SnInAgTi (Pmmm), with the lattice vectors of ZrAgInSn
functional: WC
average DOS within approximately ±0.2 eV of the Fermi level: 0.572 states/eV per atom
mean Fermi speed: 4.153 10⁵ m/s